{"formula": "InP", "case": "indium-site arsenic", "xc": "the study of a defect in DD-RSH-CAM (with r2SCAN+rVV10's lattice and size correction)", "defect's donor level by DD-RSH-CAM, below the conduction-band bottom [eV]": 0.44, "defect's deepest level by DD-RSH-CAM, from the nearer band edge [eV]": 0.72}
{"formula": "Au₄Cu₂GaSb", "sg": "No. 166", "xc": "r2SCAN", "electrons per atom (filled shells, Ga 4p)": 2.6, "band centre from the Fermi level (filled shells, Ga 4p) [eV]": -4.62, "electrons per atom (filled shells, Sb 5s)": 1.9, "band centre from the Fermi level (filled shells, Sb 5s) [eV]": -9.40, "electrons per atom (filled shells, Sb 5p)": 3.6, "band centre from the Fermi level (filled shells, Sb 5p) [eV]": -3.92}